Calculated properties

We ran PBEsol on SiSn in P3m1 and found that its cell volume is 321.6 Å³, its number of formula units Z is 6 and its volume per atom is 26.80 Å³.
We ran r2SCAN on Cr3Mn2Cu2Al3Si8 in P4/mmm and found that its cell volume (Z = 1) is 213.5 Å³.